DFT results

| Formula | Symmetry | Method | Valence-band spin-splitting energy [meV] | Conduction-electron spin splitting [meV] |
|---|---|---|---|---|
| C<sub>15</sub>H<sub>13</sub>NO<sub>5</sub> | P1, No. 1 | r2SCAN + spin-orbit coupling | 0.00 | 0.00 |